Calculated properties

formula	symmetry	system	theory	result
RhSn	P213	-	HSE06 with spin–orbit coupling	ratio of electrical conductivity to relaxation time at 300 K without doping 71 ×10¹⁸ per Ω m s; ratio of electrical conductivity to relaxation time at 600 K without doping 73 ×10¹⁸ per Ω m s; ratio of electrical conductivity to relaxation time at 900 K without doping 78 ×10¹⁸ per Ω m s
CsCoFeO$_4$	Cm	-	HSE06	total magnetic moment per atom 0.00 μ_B/atom
SrNi5Si2	Immm	-	r²SCAN	unscreened Drude plasma frequency ħω_p 3.76 eV; minimum principal-axis bare plasma energy ħω_p,min 2.88 eV; lowest plasmon energy 16.22 eV; localised surface plasmon Q factor (−ε$_1$/ε$_2$) for 633 nm light 0.45; solar absorptance of an opaque sample 38 %; visible light transmission (VLT) through a 10 nm film 30 %
MgCN$_2$ (magnesium carbodiimide)	P6$_3$/mmc	N self-interstitial (N$_{i}$)	r2SCAN with HSE06 band edges	zero-phonon line for electron capture in charge state 0 2.51 eV; Franck–Condon relaxation energy on electron trapping by the 0 charge state 1.36 eV; avg. phonon energy (e⁻ capture at q = 0) 108 meV; lower bound on the Huang–Rhys factor S for electron capture in charge state 0 12.5; classical barrier for nonradiative electron capture in the 0 charge state 0.24 eV; emission peak energy for radiative electron capture in charge state 0 1.15 eV